With r2SCAN, we obtain for Mg1 O2 Rb2 (Ibam) a theoretical E_gap of 3.18 eV.
With r2SCAN, we obtain for TiPtCu2 (P21/m) a volume per atom of 13.6 Å^3/atom.
With HSE06, we obtain for aluminum antimonate (P21/c) (lattice parameters set to ScSbO4 values) a theoretical E_gap of 2.38 eV.
With r2SCAN, we obtain for Co3 Ni1 Sn2 (P-3) a calculated density of 8.58 g cm⁻³, a decomposition energy (negative if stable) of 154 meV atom⁻¹, an atomisation energy per atom of 4.14 eV per atom and a N(EF) of 0.65 per eV per atom.
Calculations on a Br_{S} center in Bi1 Rh1 S1 (P213) (growth conditions most conducive to defect formation) with r²SCAN with HSE06 band edges (remark: further charges may be stable) yield a defect formation energy with EF halfway between the VBM and CBM of 0.83 eV.
With r2SCAN, we obtain for the (111) surface of lead hexafluorozirconate (Cmme) (terminated by a half layer of F, with F, a half layer of F and Pb beneath) a surface formation energy of 0.40 J/m^2.
With r²SCAN with HSE06 band edges, we obtain for Zn on Sn's site in Cu2ZnSnS4 (I-4) an acceptor level (0/-) above Ev of 0.06 eV, an acceptor level (0/-) below Ec of 1.25 eV, a double acceptor level (-/2-) above Ev of 0.43 eV and a double acceptor level (-/2-) below Ec of 0.88 eV.
With r2SCAN, we obtain for Ge4 La3 Ni4 (Immm) a real part of the dielectric function at 633 nm of 0.76 and an imaginary relative permittivity (2nk) at 633 nm of 12.
With r²SCAN+rVV10, we obtain for Nd1 Sb3 Te6 (P21/m) a volume per atom of 34.1 Å^3/atom.
With r²SCAN+U, we obtain for LiSnVCl6 (P-31c) an in-plane (ab) hole effective mass of 1.3 m_e and a hole mass parallel to the c-axis of 0.74 m_e.
With r2SCAN, we obtain for Ca1 Fe1 O1 S1 (P63mc) (remark: has imaginary modes; without LO-TO splitting) a highest Γ-point phonon frequency of 670 1/cm.
Calculations on Ge3 U1 (Pm-3m) with r²SCAN-L yield a mean density of states in a window of roughly ±0.2 eV centred on EF of 0.947 states/eV per atom and a mean carrier speed at the Fermi energy of 3.263 10⁵ m/s.